First-principles data

[DFT (PBEsol)] orthorhombic La5CoAu2 [Pbam]: elastic Debye temperature = 136.1 K
[optB86b-vdW] orthorhombic La2PdCuZn4 [Amm2]: calculated band gap = 0.00 eV
[r2SCAN meta-GGA] orthorhombic Y2NiSi3 [Pmmn]: mean energy of a set of vacancies = 1.65 eV
[r2SCAN meta-GGA] type-I clathrate Si [Pm-3n]: shear modulus = 49.9 GPa, Young's modulus = 125 GPa, Poisson ratio = 0.25, density = 2.03 g/cm³, hydrostatic bulk modulus = 82.2 GPa, universal anisotropy index = 0.02; vs expt.: Si (Fd-3m): shear modulus 66.6 GPa (isotropic aggregate from single-crystal data), Young's modulus 160 GPa (298 K); Si (cubic, Fd-3m): Poisson's ratio 0.28; Si (diamond, Fd-3m): bulk modulus 98.8 GPa; Si (α): density 2.33 g/cm³ (298 K)
[r2SCAN meta-GGA] tetragonal La2Ag3AuSn4 [P-4m2]: states at the Fermi level per eV per atom of its element (La 5d) = 0.67, states at the Fermi level per eV per atom of its element (La 4f) = 0.13, states at the Fermi level per eV per atom of its element (Ag 4d) = 0.078, states at the Fermi level per eV per atom of its element (Au 5d) = 0.12, states at the Fermi level per eV per atom of its element (Sn 5s) = 0.049, states at the Fermi level per eV per atom of its element (Sn 5p) = 0.44
[r2SCAN meta-GGA] tetragonal LaHfNbIr2 [I-4m2]: field gradient Vzz (Nb) = 7.51 ×10²¹ V/m², field gradient's asymmetry (Nb) = 0.00, quadrupole coupling size (Nb) = 58.1 MHz, highest NQR line (Nb) = 9.68 MHz
[DFT (PBEsol)] trigonal W2MoSi2C5 [P3m1]: energy of formation = 0.33 eV/atom
[r²SCAN+rVV10] HfGeTe [P4/nmm]: absorption of a small sphere in water (400 to 700 nm) = 9.0 μm²/μm³, absorption of a small sphere in water (700 to 1350 nm) = 9.0 μm²/μm³
[r²SCAN+rVV10 shifted to the HSE06 gap] tetragonal Cs4FeSe4 [P42/nmc]: calculated onset above band gap = 0.09 eV, direct absorption at 589 nm = 13 per μm, efficiency of an ideal solar cell 0.5 μm thick by direct absorption = 10.7 %
[r²SCAN+U] tetragonal CrGeNbO6 [P42nm], 600 K: lattice thermal conductivity = 6.5 W/(m K), isotopically pure lattice thermal conductivity = 6.6 W/(m K), lattice thermal conductivity in 100 nm grains = 5.1 W/(m K), lattice thermal diffusivity = 1.8 mm²/s, isochoric heat capacity = 3.64 MJ/(m³ K), heat capacity weighted anharmonic linewidth percent of frequency = 3.4
[r²SCAN+rVV10 with HSE06 band edges] Fm-3m Ag(110) on Pm-3m CsAu(110) (remark: this method failed a lab check: a barrier's change between two metals on one substrate): electron barrier = 0.225 eV, hole barrier = 0.845 eV
[r2SCAN meta-GGA] orthorhombic Mg4In3 [Immm]: net moment = 0.00 μB/atom
[r²SCAN+rVV10] BaPo [Fm-3m]: energy of formation = -1.86 eV/atom
[r2SCAN meta-GGA] hexagonal Hf6CoAl2 [P-62m]: mean interband ε2 from 800 to 2500 nm = 28
[TASK] Sr2SnSe2S2 [Ama2]: calculated excess of the least direct gap over the band gap in TASK = 0.04 eV
[HSE06 hybrid DFT] AlN, nitrogen-site carbon paired with aluminum-site lithium (remark: C_N–Li_Al can rearrange into a lower defect): net spin moment (charge -1) = 0 μB, net spin moment (charge -2) = 1 μB, net spin moment (charge -3) = 0 μB